DFT results

## AlLi2O4Y (I-42m)
r2SCAN meta-GGA results
magnetic moment: 0.00 μB per formula unit